A (33-1) slab of monoclinic Cd₂MgTe₃ (space group Cc, no. 9) (terminated by Cd2MgTe3 over Cd2MgTe3) was studied in r2SCAN+rVV10, where its surface energy averaged over both terminations equals 0.40 J m⁻² and its mean direction-averaged surface stress (tensile positive) equals 0.2 N/m.

C6H15ClN2O (space group P21) was studied in r2SCAN+rVV10, where its b-axis hole effective mass equals 7.3 m₀.

Within PBE+D3, orthorhombic CuTm₂BaO₅ (space group Pnma, no. 62) is found to have a low-frequency dielectric constant of 20.1. Experimentally, it has a static permittivity of 12.8 (ceramic, at 9.77 GHz).

GeRu2O5 (space group Pmn21) was studied in r²SCAN (remark: the magnetic order is undecided), where its net magnetization equals 0.05 μB per atom.

tetragonal InCuY₂ (space group P4/mmm, no. 123) was studied in r²SCAN, where its unscreened Drude ħω_p equals 3.99 eV, its lowest bare plasma energy over all polarisations equals 3.79 eV, its ħω of the lowest plasmon equals 12.37 eV, its solar-weighted absorptance of an optically thick sample equals 47 %, its T_vis of a 10 nm film equals 27 % and its width of the hyperbolic frequency range equals 0.00 eV.

Within r2SCAN+rVV10 shifted to the HSE06 gap, rhombohedral Y₂CBr₂ (space group R-3m, no. 166) is found to have a calculated excess of the optical onset over the energy gap of 0.08 eV, an energy at which direct absorption first reaches 10 per micrometre of 1.70 eV, an optical absorption coefficient for vertical transitions at a wavelength of 589 nm of 19 per μm and a limiting efficiency of a 0.5-micrometre-thick solar cell based on the direct absorption spectrum of 27.9 %.

Within r²SCAN, monoclinic Al₂NiDy₂Sr₄O₁₁ (space group C2/m, no. 12) (ISPIN = 1) is found to have a density ρ of 6.40 g/cm3.

tetragonal VAcSrO₄ (space group I4mm, no. 107) was studied in r2SCAN+U, where its effective hole mass parallel to the ab plane equals 26 m₀ and its effective hole mass along the crystallographic c axis equals 5.0 m₀.

tetragonal MnMoV₂ (space group P4/mmm, no. 123) was studied in r²SCAN, where its calculated Eg equals 0.00 eV.

A (10-10) slab of hexagonal AlGa₂Y₆ (space group P-62m, no. 189) (6.7-Å-thick slab) was studied in HSE12s, where its electronic density of states near the Fermi level (within about 0.2 eV) equals 0.999 states/eV per atom.

orthorhombic Mg₈SeTe₇ (space group Fmm2, no. 42) was studied in r²SCAN, where its density ρ equals 3.707 g/cm3, its mean nearest-neighbour distance equals 2.729 Å, its cell parameter a equals 9.042 Å, its b equals 18.09 Å, its c equals 12.78 Å and its average distance from the Mg site to its 4 nearest neighbors equals 2.770 Å.

Within r2SCAN+rVV10, NpSe2I2 (space group C2/m) is found to have a heat of formation of -1.06 eV/atom.

Within r2SCAN+U+rVV10, trigonal TiGa₂F₆ (space group P-3m1, no. 164) is found to have an effective mass of electrons in the (001) plane of 16 m₀ and a conduction-band effective mass along c of 20 m₀.

orthorhombic PaRb₃Po₄ (space group Cmmm, no. 65) was studied in r2SCAN+rVV10, where its energy above the ground-state hull equals 33 meV per atom, its cohesive energy Ec equals 3.33 eV/atom, its density ρ equals 6.17 g/cm3 and its formation enthalpy with spin-orbit coupling equals -0.896 eV/atom.

monoclinic Ag₂RhLa₈ (space group C2/m, no. 12) was studied in r²SCAN, where its La 5d partial density of states at the Fermi level per eV per La atom equals 0.97, its La 4f partial density of states at the Fermi level per eV per La atom equals 0.11, its Rh 4d partial density of states at the Fermi level per eV per Rh atom equals 0.34 and its Ag 4d partial density of states at the Fermi level per eV per Ag atom equals 0.049.

Within r2SCAN+rVV10, Rb2Mo3As3 (space group P-6m2) is found to have a shear modulus of 25.2 GPa, an elastic modulus (E) of 63.0 GPa, a Poisson's ratio of 0.25, a density ρ of 5.46 g/cm3, a bulk modulus B of 36.0 GPa and a universal anisotropy index A^U of 2.3.

Within HSE, a (201) slab of monoclinic Pd₂BaSe₄ (space group P2₁/m, no. 11) (terminated by Se (out of BaPdSe) over 3 Se, BaPd (out of BaPdSe) and 2 Pd, from the bulk band edges) is found to have a surface ionisation energy of 5.35 eV.

TiWSe2Te2 (space group P3m1) (on the lattice of NbWSe2Te2) was studied in LDA, where its electronic density of states near the Fermi level (within about 0.2 eV) equals 0.377 states/eV per atom.

Within r²SCAN, BaPd2Si (space group Pmmn) is found to have a λ_dip (reflectance) of 400 nm and a reflectance at the local minimum of the reflection spectrum of 33 %.

Within r2SCAN+rVV10, trigonal CaAs₂O₆ (space group P-31m, no. 162) is found to have a bulk modulus B of 138 GPa.

orthorhombic Ca₃SrSi₄ (space group Pmm2, no. 25) was studied in r²SCAN, where its λ_dip (reflectance) equals 420 nm and its reflectance at the local minimum of the reflection spectrum equals 38 %.

Within GGA-PBEsol, a neutral Na vacancy defect (VNa) (14-fold site) in tetragonal CuNa₅O₂Te (space group P4/mmm, no. 123) (36 atoms per supercell) is found to have a calculated maximum bandgap in the neighbourhood of the Fermi energy of 1.507 eV and a calculated HOMO-LUMO energy gap ΔEHL of 0.000 eV.

Within r2SCAN+U, a (110) slab of orthorhombic AlFeLi₂O₄ (space group C222₁, no. 20) is found to have a surface energy of 1.24 J m⁻².

Within r²SCAN, monoclinic Ga₂Zn₄Zr₃ (space group C2/m, no. 12) is found to have a mean net atomic charge of Zr from Bader analysis of 1.36 e, a mean net atomic charge of Zn from Bader analysis of -0.59 e and a mean net atomic charge of Ga from Bader analysis of -0.85 e.

Within GGA-PBEsol, trigonal Pd₂Co₅Pt₃ (space group P3m1, no. 156) is found to have an electronic density of states near the Fermi level (within about 0.2 eV) of 1.015 states/eV per atom, a degree of spin polarisation around EF of -63.58 % and a largest local magnetic moment (spin contribution) of 2.004 μ_B.

Within r²SCAN, tetragonal PtPd₃Y₂Si₄ (space group P-4m2, no. 115) is found to have an occupation n_3p per Si atom of 2.9 and a DOS-weighted average of E − EF over occupied Si 3p states of -3.88 eV.

Within GGA-PBEsol, InGa2AlSb2As2 (space group Cm) is found to have an atomic volume of 27.0 Å³ per atom.

orthorhombic IrTa₄C₂ (space group Cmcm, no. 63) was studied in r²SCAN, where its heat of formation equals -0.65 eV/atom.

Ba2CuInO3S (space group P4/nmm) (+1.5% shear strain between [110] and [001]) was studied in MN15 (remark: doubtful: the cells may differ in a second way, such as a distortion that only some of them made, so their differences needn't come from the stated change), where its calculated Eg^dir equals 3.376 eV.

monoclinic Np₂CsSe₆ (space group C2/m, no. 12) was studied in r2SCAN+rVV10, where its absolute local spin moment on Np including SOC equals 3.27 μ_B and its total spin mag. moment incl. SO coupling equals 6.75 μB per formula unit.

Within TPSS, post-perovskite magnesium metagermanate (space group Cmcm, no. 63) (ε_biax = -1% in the (100) plane) is found to have a ΔE vs. the undeformed cell of 2.949 meV per atom and a mean biaxial stress (tension positive) of -4.643 GPa.

tetragonal Rh₅CoMg₂B₂ (space group P4/mbm, no. 127) was studied in r²SCAN, where its occupation n_3d per Co atom equals 7.5, its DOS-weighted average of E − EF over occupied Co 3d states equals -3.30 eV, its occupation n_4d per Rh atom equals 8.4, its DOS-weighted average of E − EF over occupied Rh 4d states equals -2.90 eV, its occupation n_2p per B atom equals 2.5 and its DOS-weighted average of E − EF over occupied B 2p states equals -4.65 eV.